First-principles data

r²SCAN+U+rVV10 predicts that tetragonal Cs2TiI5 (I4mm) has a largest spin moment within a sphere of 0.91 μB. r²SCAN+U predicts that triclinic MgMnSiO5 (P-1) has a rms displacement at 298 K (Mg, a) of 0.083 Å, a rms displacement at 298 K (Mg, b) of 0.077 Å, a rms displacement at 298 K (Mg, c) of 0.162 Å, a rms displacement at 298 K (Mn, a) of 0.055 Å, a rms displacement at 298 K (Mn, b) of 0.055 Å and a rms displacement at 298 K (Mn, c) of 0.052 Å.